Simulation summary

Na2CrSe2 (space group #36) was studied in DFT (PBE), where its magnetic moment per atom equals 0.0 μB per atom.
YRhZn (space group #62) was studied in r²SCAN+rVV10, where its magnetic moment per atom equals 0.0 μB per atom.